TPSS run on Al4Ga intermetallic (space group I4/m) finished: E_form = 0.0 eV/atom
r²SCAN run on TiTaCoNi intermetallic (space group F-43m) finished: volume = 14 Å3/atom
r²SCAN run on CoNi3Cu intermetallic (space group R3m) finished: shear modulus = 93.4 GPa, tensile modulus = 244 GPa, Poisson ratio = 0.31, mass per unit volume = 9.28 g/cm^3, bulk modulus = 210 GPa, universal anisotropy index (5G_V/GR + KV/KR − 6) = 1.4
LDA run on Li4SnO4 (lithium tin oxide) (space group Cmcm) finished: electron effective mass = 0.51 m_e